Formula & Symmetry & Functional & Remark & Alloy formation enthalpy from the I-42m parent compounds Li2AgPS4 and Li2AgPSe4 [meV/atom] \\
\hline
Li2AgPSeS3 & Cm & HSE & doubtful: it includes the strain energy of another functional's geometry & 2.485 \\